PBEsol+DMFT predicts that PdNi2Al in P4/mmm (at 5 GPa) has a linear specific heat coefficient γ of 20.704 mJ/(mol K²).